Calculations on ZnBeTe2 (No. 115) (gap: HSE06, wavelength: 589, thickness: 500) with r2SCAN with spin-orbit coupling, by independent particles and with the shift to HSE06's gap, at long wavelengths yield a long-wave refractive index by independent particles with spin-orbit coupling of 2.69 and a long-wave birefringence by independent particles with spin-orbit coupling of 0.019.